Task: estimate the r2SCAN result for SnSi₂S₆ [C2/c].
Answer: Sn phonon band center 138 cm-1, Si phonon band center 385 cm-1 and S phonon band center 247 cm-1

Q: What does PET-OMAD-S (machine-learned potential) give for intermetallic Ir₂TiAl₄ [R3̄m] (remark: without LO-TO splitting)?
A: The ω_max(Γ) is 386 cm-1.

Task: estimate the r2SCAN with spin–orbit coupling result for Mg₆Ge₂Si [Immm] (remark: The undoped crystal's own electrons and holes change the coefficient by 10 μV/K or more up to 10¹⁹ per cm³ at 600 K and up to 10²⁰ at 900 K, and the second set's often at heavier doping and lower temperature too. Those values, of which some even have their sign reversed, hang on the gap, and on giving electrons and holes the same relaxation time. r2SCAN usually makes a gap too narrow. HSE06 gives these bands a gap of 0.47 eV).
Answer: a-axis electrical conductivity per relaxation time σ/τ of the undoped material at room temperature 0.0014 ×10¹⁸ per Ω m s, a-axis electrical conductivity per relaxation time σ/τ of the undoped material at 600 K 0.20 ×10¹⁸ per Ω m s, a-axis electrical conductivity per relaxation time σ/τ of the undoped material at 900 K 1.4 ×10¹⁸ per Ω m s, σ_bb/τ at zero doping and T = 300 K 0.0014 ×10¹⁸ per Ω m s, σ_bb/τ at zero doping and T = 600 K 0.20 ×10¹⁸ per Ω m s and σ_bb/τ at zero doping and T = 900 K 1.4 ×10¹⁸ per Ω m s

Task: estimate the r2SCAN result for YNiSi2 [Cmcm].
Answer: mass density 5.24 g/cc, E_hull (compound itself excluded from the hull) -30 meV/atom, E_coh per atom 5.40 eV/atom and density of states at the Fermi level 0.34 per eV per atom

Q: What does r2SCAN give for ScZrB₄ (scandium zirconium boride) [P6/mmm]?
A: The Sc 3d orbital occupancy per atom is 1.8, the occupied Sc 3d band center relative to the Fermi level is -2.48 eV, the Zr 4d orbital occupancy per atom is 2.9, the occupied Zr 4d band center relative to the Fermi level is -3.09 eV, the B 2p orbital occupancy per atom is 2.5 and the occupied B 2p band center relative to the Fermi level is -3.86 eV.

Q: What does r2SCAN give for Hf₂TaNbC₄ (hafnium tantalum niobium carbide) [Pmm2]?
A: The ΔH_f is -0.95 eV/atom.

Task: estimate the r2SCAN+rVV10 result for C19H13BrO [P-1].
Answer: hole effective mass at 17° from the b axis 4.1 m_e and effective hole mass along a direction 17° from the a axis 11 m_e

Q: What does PBEsol give for CrNiP (chromium nickel phosphide) [P6̄2m]?
A: The ΔH_f is -0.58 eV/atom.

Q: What does r2SCAN+rVV10 give for C₁₅H₂₀Cl₂NRh [P2₁/m]?
A: The EFG V_zz (Cl) is 15.5 ×10²¹ V/m², the EFG asymmetry (Cl) is 0.06, the absolute value of eQV_zz/h at the chlorine nucleus is 30.7 MHz and the maximum chlorine nuclear quadrupole resonance (NQR) frequency is 15.3 MHz.

Q: What does r2SCAN give for intermetallic FeAu₃ [P4/mmm]?
A: The real dielectric function ε_1(633 nm) is -16 and the imaginary part of the dielectric function at 633 nm is 17.

Q: What does Boltzmann equation in r2SCAN give for ZrGe₂O₆ [P3̄1m]?
A: The relative coherence contribution to the lattice thermal conductivity at room temperature (BTE, r2SCAN) is 2.57 %, the lattice thermal conductivity anisotropy ratio κ_max/κ_min at room temperature (BTE, r2SCAN) is 1.12, the 300 K lattice thermal conductivity (LTC) in the lowest-κ direction from r2SCAN Boltzmann transport calculations is 15.90 W/(m·K), the ⟨Γ/ω⟩ (phonon BTE, r2SCAN, 300 K) is 1.20 %, the average lattice thermal conductivity at room temperature from the Boltzmann transport equation with r2SCAN is 17.13 W/(m·K) and the isotropically averaged lattice contribution to the thermal conductivity for a crystallite size of 20 nm at room temperature (DFT, r2SCAN) is 6.38 W/(m·K).

Task: estimate the PET-MAD-S 1.6 (machine-learned potential) result for intermetallic Na₂Cu₂CaBi₂ [R3̄m].
Answer: ΔH_f -0.37 eV/atom

Task: estimate the r2SCAN result for IrLaGeO [P4/nmm].
Answer: shear modulus 49.0 GPa, Young's modulus E 127 GPa, Poisson's ratio σ 0.29, mass density 9.43 g/cc, B 94.2 GPa and universal anisotropy 0.88

Q: What does r2SCAN give for a (010) slab of Ca₂AlGe₂ (calcium aluminum germanide) [Ibam]?
A: The surface energy σ is 0.53 J/m².

Q: What does r2SCAN give for intermetallic V₄MnRu [Cmmm]?
A: The resistivity × MFP, worst axis is 18.7 ×10⁻¹⁶ Ω m².

Q: What does LDA give for intermetallic CuBi [Pmma] (under biaxial strain of -1% in the (001) plane) (remark: doubtful)?
A: The DOS within ~0.2 eV of E_F is 0.325 states/eV per atom.

Task: estimate the PBEsol result for Ca₃SeC₃ [P6̄m2] (uniaxial [0001] strain of -2.25%).
Answer: atomic volume 18.2 Å3/atom

Task: estimate the r2SCAN result for V2Zn [Fmmm].
Answer: ΔH_f -0.06 eV/atom

Task: estimate the HSE06 with spin–orbit coupling result for Al0.5625Ga0.4375As0.125P0.875/In0.0625Ga0.9375As0.3125P0.6875 on Al0.6875Ga0.3125P(110).
Answer: barrier height for electrons going from Al₀.₅₆₂₅Ga₀.₄₃₇₅As₀.₁₂₅P₀.₈₇₅ to In₀.₀₆₂₅Ga₀.₉₃₇₅As₀.₃₁₂₅P₀.₆₈₇₅ 0.240 eV, barrier height for holes going from Al₀.₅₆₂₅Ga₀.₄₃₇₅As₀.₁₂₅P₀.₈₇₅ to In₀.₀₆₂₅Ga₀.₉₃₇₅As₀.₃₁₂₅P₀.₆₈₇₅ -0.522 eV, calculated E_g(Al₀.₅₆₂₅Ga₀.₄₃₇₅As₀.₁₂₅P₀.₈₇₅) 2.115 eV and calculated E_g(In₀.₀₆₂₅Ga₀.₉₃₇₅As₀.₃₁₂₅P₀.₆₈₇₅) 1.833 eV

Task: estimate the r2SCAN result for the (001) Hf₃BSe₃ surface [P2₁/m].
Answer: surface energy σ 0.26 J/m²

Q: What does r2SCAN give for LiTlZnS2 [I-4m2]?
A: The conduction-band effective mass is 0.31 m_e.

Q: What does r2SCAN give for intermetallic RuCu₈ [I4/mmm] (external pressure of 9 GPa)?
A: The DOS within ~0.2 eV of E_F is 0.608 states/eV per atom.

Q: What does r2SCAN give for Mn₂Th₂Si₂C [C2/m]?
A: The atomic volume is 18.1 Å3/atom.

Task: estimate the r2SCAN result for intermetallic Y₃Al₂ [P4/mbm].
Answer: average Bader volume per Y atom 21.2 Å3 and average Bader volume per Al atom 35.3 Å3

Q: What does r2SCAN+U give for CaFe₃O₅ (calcium iron oxide) [Cmcm] (calculated at 600 K)?
A: The force from third-order IFCs as % of that from second-order IFCs at classical thermal displacements is 23, the percentage contribution of four-phonon processes to the scattering of heat-carrying phonons is 15 and the percent of lattice heat conduction due to interband phonon tunneling is 26.

Q: What does r2SCAN give for CaPb₂B₂O₆ [C2/m]?
A: The ΔE_hull is 34 meV/atom, the E_coh per atom is 5.67 eV/atom, the mass density is 6.56 g/cc and the formation energy per atom including spin-orbit coupling is -2.231 eV/atom.

Task: estimate the r2SCAN+rVV10 result for RbIn₃S₅ (rubidium indium sulfide) [P2/m] (remark: without LO-TO splitting).
Answer: ω_max(Γ) 352 cm-1

Q: What does SevenNet-0 (machine-learned potential) give for Rh3Co13 [Cmm2]?
A: The lowest q = 0 optical phonon frequency ν_opt (minus sign if imaginary) is 64.26 cm-1.

Q: What does revPBE+D3 give for anti-CdCl2-type Y₂C?
A: The magnetization M is 0.13 μB per atom.

Q: What does r2SCAN give for intermetallic CoZnSn [Cmcm]?
A: The absolute value of eQV_zz/h at the zinc nucleus is 26.1 MHz, the maximum zinc nuclear quadrupole resonance (NQR) frequency is 7.68 MHz, the EFG V_zz (Sn) is -9.75 ×10²¹ V/m² and the EFG asymmetry (Sn) is 0.13.

Task: estimate the r2SCAN+U result for Sr₂CoWO₆ (strontium cobalt tungsten oxide) [C2/m].
Answer: magnetization M 0.00 μB per atom

Q: What does r2SCAN give for a (010) slab of BiGaO₄ (bismuth gallium oxide) [Cmmm]?
A: The surface energy σ is 0.69 J/m².